Calculated properties

- Heusler Co$_2$FeSn (Fm$\bar{3}$m, #225): r2SCAN meta-GGA local magnetic moment on Co 1.55 μ_B, local magnetic moment on Fe 3.19 μ_B
- La$_2$ScZnO (P4/mmm, #123): r2SCAN meta-GGA local magnetic moment on La 0.07 μ_B, local magnetic moment on Sc 0.16 μ_B
- FeNiRh (I4mm, #107): r2SCAN meta-GGA local magnetic moment on Fe 3.26 μ_B, local magnetic moment on Ni 0.99 μ_B, local magnetic moment on Rh 0.88 μ_B
- EuAgSeF (P4/nmm, #129): r2SCAN meta-GGA local magnetic moment on Eu 6.73 μ_B
- HfFeGe (Pnma): r2SCAN meta-GGA local magnetic moment on Hf -0.14 μ_B, local magnetic moment on Fe 2.44 μ_B
- CsPuSF$_2$ (Cmcm, #63): r2SCAN meta-GGA local magnetic moment on Pu 4.21 μ_B, local magnetic moment on S -0.07 μ_B
- Nb$_6$PtGa (Pm$\bar{3}$, #200): r2SCAN meta-GGA local magnetic moment on Nb 0.09 μ_B, local magnetic moment on Pt 0.09 μ_B
- Hg$_3$PuTe$_2$F$_6$ (C2/m, #12): r2SCAN+rVV10 local magnetic moment on Pu 3.53 μ_B